Y2NbRh5Ga2 [P4/mbm] | r2SCAN | interband ε2 (0.5 eV): 65 | interband ε2 (0.75 eV): 43 | interband ε2 (1 eV): 32 | interband ε2 (1.25 eV): 24 | interband ε2 (1.5 eV): 23 | interband ε2 (2 eV): 18